1. orthorhombic PbAsO₂I in Cmcm: DFT-PBEsol (remark: doubtful) hole mass (harmonic mean over directions) 1.004 m_e
2. H-phase Ti₂AlC: isotropic Eliashberg theory in r2SCAN superconducting temperature by isotropic Eliashberg theory in r2SCAN 0.0 K
3. Ag2MgSiTe4 in I-42m, P on Si's site: r2SCAN+rVV10 with HSE06 band edges unpaired electrons (charge +1) 0.00, unpaired electrons (charge 0) 1, unpaired electrons (charge -1) 0.00
4. hexagonal Zr₅Sb₄ in P6₃/mcm: DFT-r2SCAN electrons per atom (filled shells, Zr 4d) 3.3, band centre from the Fermi level (filled shells, Zr 4d) -2.37 eV, electrons per atom (filled shells, Sb 5s) 1.5, band centre from the Fermi level (filled shells, Sb 5s) -10.49 eV, electrons per atom (filled shells, Sb 5p) 3.5, band centre from the Fermi level (filled shells, Sb 5p) -3.94 eV
5. trigonal Sn₂PtS₃Se₃ in P3m1: rVV10 volume 24 Å³ per atom
6. rhombohedral Nb₄GaC₂ in R3̄m: DFT-r2SCAN shear modulus 95.3 GPa, Young's modulus 247 GPa, Poisson ratio 0.29, density 7.69 g/cm³, hydrostatic bulk modulus 200 GPa, universal anisotropy index 0.63
7. Ca2ZnTe3 in P-3m1: DFT (LDA) elastic Debye temperature 235.3 K
8. orthorhombic Ti₂GaAl₅ in Pbam: DFT-r2SCAN elastic constant (C11) 218 GPa, elastic constant (C12) 57.3 GPa, elastic constant (C13) 73.1 GPa, elastic constant (C22) 213 GPa, elastic constant (C23) 74.8 GPa, elastic constant (C33) 201 GPa